Calculated properties

formula & symmetry & method & E_f [eV/atom] \\
\hline
Ga2 Sn3 Sr3 & Cmcm & r2SCAN & -0.6 \\